{"formula": "tungsten trioxide", "sg": "Amm2, no. 38", "xc": "DFT (LDA)", "net magnetization [μ_B/atom]": 0.00}
{"formula": "MgB2O4", "sg": "C2/c", "xc": "DFT-r2SCAN", "net magnetization [μ_B/atom]": 0.00}
{"formula": "InTi3N3", "sg": "P4/nmm", "xc": "r2SCAN+rVV10", "net magnetization [μ_B/atom]": 0.00}
{"formula": "CrPd₆Cu", "sg": "P4/mmm, no. 123", "xc": "DFT-r2SCAN", "net magnetization [μ_B/atom]": 0.00}
{"formula": "Pb2AsI", "sg": "R-3m", "xc": "r2SCAN+rVV10", "net magnetization [μ_B/atom]": 0.00}
{"formula": "Zr₆₃Os", "sg": "Im3̄m, no. 229", "xc": "DFT-r2SCAN", "remark": "the magnetic order is undecided", "net magnetization [μ_B/atom]": 0.02}
{"formula": "UO3", "sg": "P4/mbm", "xc": "DFT-HSE06", "net magnetization [μ_B/atom]": 0.00}
{"formula": "GdYCBr₂", "sg": "P3m1, no. 156", "xc": "r2SCAN+rVV10", "net magnetization [μ_B/atom]": 1.40}